We ran r2SCAN on TiTa5W6 [Immm] and found that its reflectance (450 nm) is 48 %, its reflectance (550 nm) is 46 %, its reflectance (633 nm) is 51 % and its reflectance (650 nm) is 53 %.